Simulation summary

| Compound | Space group | Functional | Result |
|---|---|---|---|
| rhombohedral CoCr4Li5O10 | No. 166 | PBE+U | unit cell volume (hexagonal axes, 60 atoms) 540.6 Å³; volume per atom 9.010 Å³ |
| rhombohedral carbon diselenide (CSe2) | No. 167 | PET-OMAD-S+D3(BJ) (machine-learned potential) | unit cell volume (hexagonal axes) 1787 Å³; number of formula units Z 24 |
| monoclinic Cu2Al6O17B4 | No. 8 | r²SCAN | unit cell volume (58 atoms) 634.5 Å³ |
| monoclinic Pt4Co3Fe2 | No. 12 | r²SCAN | unit cell volume 241.5 Å³; number of atoms in the cell 18 |
| hexagonal GaPdGd | No. 189 | HISS | unit cell volume 180.9 Å³; number of formula units Z 3 |
| orthorhombic CSi4 | No. 44 | GFN1-xTB (tight binding) | unit cell volume 339.8 Å³; number of formula units Z 4; volume per atom 16.99 Å³ |
| tetragonal CuTiGe | No. 129 | r2SCAN+SOC | unit cell volume 86.71 Å³; number of atoms in the cell 6 |
| monoclinic IrSr2 | No. 12 | PET-OMAD-S (machine-learned potential) | unit cell volume (Z = 4) 365.0 Å³ |